compound & space group & theory & result \\
\hline
Cu$_{2}$BaGeS$_{4}$ & P3$_{1}$21 & GW (G0W0 from r2SCAN) & Z$_{VBM}$ 0.71; CBM quasiparticle weight Z 0.78 \\
MgCu$_{2}$SiSe$_{3}$S & Cm & GW (G0W0 from r2SCAN) & Z$_{VBM}$ 0.72; CBM quasiparticle weight Z 0.79 \\
V$_{2}$WO$_{6}$ (vanadium tungsten oxide) & P4$_{2}$/mnm & GW (G0W0 from r2SCAN) & Z$_{VBM}$ 0.62; CBM quasiparticle weight Z 0.65 \\
Ba$_{4}$Zr$_{3}$TiO$_{12}$ (barium zirconium titanium oxide) & I4mm & GW (G0W0 from r2SCAN) & Z$_{VBM}$ 0.75; CBM quasiparticle weight Z 0.77; calculated band gap in the presence of spin-orbit coupling 4.52 eV \\
Pb$_{4}$Zr$_{3}$TiO$_{12}$ (lead zirconium titanium oxide) & P1 & GW (G0W0 from r2SCAN) & Z$_{VBM}$ 0.77; CBM quasiparticle weight Z 0.75; calculated band gap in the presence of spin-orbit coupling 4.32 eV \\
BaLaCuO$_{4}$ (barium lanthanum copper oxide) & I4mm & GW (G0W0 from r2SCAN) & Z$_{VBM}$ 0.68; CBM quasiparticle weight Z 0.63 \\
Ca2AuSb & Fm-3m & GW (G0W0 from r2SCAN) & Z$_{VBM}$ 0.74; CBM quasiparticle weight Z 0.75 \\
cubic La$_{2}$O$_{3}$ & - & GW (G0W0 from r2SCAN) & Z$_{VBM}$ 0.76; CBM quasiparticle weight Z 0.83 \\
Cu$_{2}$InO$_{4}$ (copper indium oxide) & I4$_{1}$/a & GW (G0W0 from HSE06) & Z$_{VBM}$ 0.74; CBM quasiparticle weight Z 0.73 \\
Sr$_{2}$Cu$_{2}$HfS$_{5}$ (strontium copper hafnium sulfide) & C2/m & GW (G0W0 from r2SCAN) & Z$_{VBM}$ 0.72; CBM quasiparticle weight Z 0.76 \\
Ba4Cu2Sc2O9 & Fmmm & GW (G0W0 from r2SCAN) & Z$_{VBM}$ 0.66; CBM quasiparticle weight Z 0.68 \\
LaCu$_{2}$O$_{4}$ (lanthanum copper oxide) & C2/c & GW (G0W0 from r2SCAN) & Z$_{VBM}$ 0.66; CBM quasiparticle weight Z 0.66 \\